GGA-PBEsol predicts that ordered Cs0.75Rb0.25I (Pm-3m, No. 221) has a Hill shear modulus of 4.65 GPa, a modulus of elasticity (Hill average) of 12.14 GPa, a largest normal-mode wavenumber at the simulation cell's Brillouin-zone center of 70.19 cm⁻¹, an excess enthalpy over a mechanical mixture of Fm-3m RbI and Fm-3m CsI of 5.553 meV/atom, a Poisson's ratio (Hill) of 0.304 and a longitudinal acoustic velocity (polycrystalline average) of 2.090 km s⁻¹.